Simulation summary

Within r2SCAN meta-GGA, the Si_Ga–Zn_Ga complex in β-gallium oxide is found to have a transition level above valence band (+1/0) of 0.08 eV.

Mn₂Fe intermetallic (P6̄2m) was studied in r2SCAN meta-GGA, where its colour CIELAB (L*) equals 81, its colour CIELAB (a*) equals -1, its colour CIELAB (b*) equals 3 and its colour CIELAB (C*) equals 3.

Within r2SCAN with spin–orbit coupling, electrons in CaTiO3 (Cmcm) is found to have a highest power factor over relaxation time (300 K) of 19 ×10¹⁰ W/(m K² s), a highest power factor over relaxation time (600 K) of 58 ×10¹⁰ W/(m K² s) and a highest power factor over relaxation time (900 K) of 93 ×10¹⁰ W/(m K² s).

In3SbTe2 (I4/mmm) was studied in GGA-PBEsol, where its volume equals 28 Å³ per atom.